SevenNet-0 (machine-learned potential) predicts that B20 manganese silicide [P213] has a cell volume (Z = 4) of 92.70 Å³.
DFT-LDA predicts that VNiSi [P63/mmc] has a volume of the conventional unit cell of 68.50 Å³, a number of formula units Z of 2 and a volume per atom of 11.42 Å³.
DFT (PBEsol) predicts that Sr2Mg2Ag3AuZn2 [C2] has a unit cell volume of 441.9 Å³, a number of atoms in the cell of 20 and a volume per atom of 22.09 Å³.
rVV10 predicts that C4H10Se [P1] has a cell volume (30 atoms) of 277.5 Å³ and a volume per atom of 9.251 Å³.